DFT results

orthorhombic barium lanthanum indium selenide Ba2LaInSe5 [Cmc21]
functional: r2SCAN+rVV10
modulus of elasticity in shear: 21 GPa
elastic modulus (E): 52 GPa

triclinic NbS3
functional: vdW-DF3-opt2
net magnetization: 0.00 μB per atom

monoclinic bismuth ruthenium cobalt oxide Bi2RuCoO6 [C2/m]
functional: GGA-PBEsol
net magnetization: 0.11 μB per atom

YAgZnF6 [P-31c], electrons
functional: r2SCAN with spin–orbit coupling
maximum PF/τ at 300 K: 3.0 ×10¹⁰ W/(m K² s)

amorphous HfSiO4, Cl on O's site, mean over sites, Fermi level at the valence band's top, against Cl2 molecules and O2 molecules
functional: HSE06
remark: this method failed its lab check; a learned potential made the glass
formation energy of the +1 charge state: -0.30 eV
formation energy of the 0 charge state: 4.64 eV

orthorhombic CdAsP(121) surface [I212121]
functional: r²SCAN
surface energy σ: 0.59 J m-2

orthorhombic lanthanum tantalum rhodium antimonide LaTaRh2Sb2 [Pmn21]
functional: r²SCAN
volume per atom: 22.6 Å^3/atom

monoclinic calcium tin sulfide Ca5SnS6 [C2/m], 119Sn nuclear gamma resonance (NGR) spectrum
functional: r²SCAN
Sn IS vs. CaSnO3 or SnO2: 4.14 mm/s
quadrupole splitting (QS) at the Sn site: -0.03 mm/s
electric field gradient Vzz at Sn: 0.41 ×10²¹ V/m²
asymmetry parameter η of the Sn EFG tensor: 0.01